DFT results

Q: What does DFT (r2SCAN) give for tetragonal tantalum diboride (TaB2) in No. 141?
A: The Eliashberg coupling constant λ is 0.77, the partial λ of the lowest three phonon branches relative to λ_tot is 37 %, the SC transition temperature (Tc) is 9.6 K, the anisotropic T_c is 9.9 K, the T_c^McMillan is 11 K and the superconducting transition temperature from the Allen–Dynes formula is 12 K.

Task: estimate the PBEsol+SOC result for cubic Sr3Ir4Sn4 in No. 217.
Answer: Eliashberg coupling constant λ 0.64, partial λ of the lowest three phonon branches relative to λ_tot 14 %, SC transition temperature (Tc) 2.4 K, anisotropic T_c 2.4 K, T_c^McMillan 2.6 K and superconducting transition temperature from the Allen–Dynes formula 2.7 K

Q: What does DFT (r2SCAN) give for Ta5Ge3 in I4/mcm?
A: The Eliashberg coupling constant λ is 0.46, the partial λ of the lowest three phonon branches relative to λ_tot is 10 %, the SC transition temperature (Tc) is 0.71 K, the anisotropic T_c is 0.72 K, the T_c^McMillan is 0.79 K and the superconducting transition temperature from the Allen–Dynes formula is 0.81 K.

Task: estimate the DFT-PBEsol result for NiAs-type manganese antimonide in No. 194.
Answer: electron-phonon coupling strength in the minority spin channel 0.36 and λ_tr (minority spin) 0.36

Q: What does DFT (r2SCAN) give for tetragonal BaMg2Au2 in No. 139?
A: The Eliashberg coupling constant λ is 0.28, the partial λ of the lowest three phonon branches relative to λ_tot is 40 %, the SC transition temperature (Tc) is 0.00 K, the anisotropic T_c is 0.00 K, the electronic specific heat coefficient γ including electron-phonon enhancement is 6.2 mJ/(K² mol of formula units) and the total DOS at the Fermi level (both spins) is 0.41 per eV per atom.

Task: estimate the PBEsol+SOC result for LaOs2Si2 in I4/mmm.
Answer: Eliashberg coupling constant λ 0.29, partial λ of the lowest three phonon branches relative to λ_tot 33 %, SC transition temperature (Tc) 0.00 K, anisotropic T_c 0.00 K, electronic specific heat coefficient γ including electron-phonon enhancement 7.3 mJ/(K² mol of formula units) and total DOS at the Fermi level (both spins) 0.48 per eV per atom

Q: What does DFT (r2SCAN) give for B2 ZrRu?
A: The Eliashberg coupling constant λ is 0.16, the partial λ of the lowest three phonon branches relative to λ_tot is 49 %, the SC transition temperature (Tc) is 0.00 K, the anisotropic T_c is 0.00 K, the electronic specific heat coefficient γ including electron-phonon enhancement is 1.3 mJ/(K² mol of formula units) and the total DOS at the Fermi level (both spins) is 0.24 per eV per atom.

Task: estimate the PBEsol+SOC result for BaIr2B2 in I4/mmm.
Answer: Eliashberg coupling constant λ 0.26, partial λ of the lowest three phonon branches relative to λ_tot 22 %, SC transition temperature (Tc) 0.00 K, anisotropic T_c 0.00 K, electronic specific heat coefficient γ including electron-phonon enhancement 3.4 mJ/(K² mol of formula units) and total DOS at the Fermi level (both spins) 0.23 per eV per atom

Q: What does PBEsol+SOC give for tetragonal CuAuSn in No. 139?
A: The Eliashberg coupling constant λ is 0.45, the partial λ of the lowest three phonon branches relative to λ_tot is 40 %, the SC transition temperature (Tc) is 0.32 K, the anisotropic T_c is 0.36 K, the T_c^McMillan is 0.38 K and the superconducting transition temperature from the Allen–Dynes formula is 0.39 K.

Task: estimate the PBEsol+SOC result for cubic TaW in No. 227.
Answer: Eliashberg coupling constant λ 0.36, partial λ of the lowest three phonon branches relative to λ_tot 37 %, SC transition temperature (Tc) 0.11 K, anisotropic T_c 0.13 K, T_c^McMillan 0.14 K and superconducting transition temperature from the Allen–Dynes formula 0.14 K

Q: What does DFT (r2SCAN) give for orthorhombic TmRuGe in No. 62?
A: The Eliashberg coupling constant λ is 0.60, the partial λ of the lowest three phonon branches relative to λ_tot is 17 %, the superconducting critical temperature T_c in the absence of 4f moments is 2.3 K, the anisotropic superconducting T_c neglecting 4f magnetic moments is 2.4 K, the McMillan T_c neglecting 4f magnetic moments is 2.5 K and the Allen-Dynes superconducting critical temperature in the absence of 4f moments is 2.6 K.

Q: What does DFT (r2SCAN) give for tetragonal BaPd2P4 in No. 139?
A: The Eliashberg coupling constant λ is 0.38, the partial λ of the lowest three phonon branches relative to λ_tot is 33 %, the SC transition temperature (Tc) is 0.17 K, the anisotropic T_c is 0.43 K, the T_c^McMillan is 0.22 K and the superconducting transition temperature from the Allen–Dynes formula is 0.22 K.